First-principles data

Q: What does HSE give for Ag1 Au1 Ba1 Se4 Sn1 (C2)?
A: The unit-cell volume is 473.7 Å³ and the number of atoms in the cell is 16.

Task: estimate the PET-OMat-S (machine-learned potential) result for TiCd (P4/nmm).
Answer: unit-cell volume (Z = 2) 77.39 Å³ and volume per atom 19.35 Å³

Q: What does r²SCAN give for Ge6 Se5 Te1 (C2/m)?
A: The unit-cell volume is 562.5 Å³ and the number of atoms in the cell is 24.

Task: estimate the r²SCAN+SOC result for Au1 Ba1 Ge2 Zn1 (I4mm).
Answer: unit-cell volume 223.9 Å³ and number of formula units Z 2

Q: What does r²SCAN give for In1 Sb1 (Pmma)?
A: The unit-cell volume is 111.8 Å³ and the number of atoms in the cell is 4.

Task: estimate the vdW-DF result for Al1 B1 N2 (P-6m2).
Answer: unit-cell volume (4 atoms) 48.76 Å³

Q: What does r²SCAN give for Ba3In2O5F2 (I4/mmm)?
A: The unit-cell volume is 400.8 Å³ and the number of formula units Z is 2.

Q: What does r²SCAN give for Al3 As3 In3 P2 Sb1 (Pmm2)?
A: The unit-cell volume is 306.9 Å³ and the number of formula units Z is 1.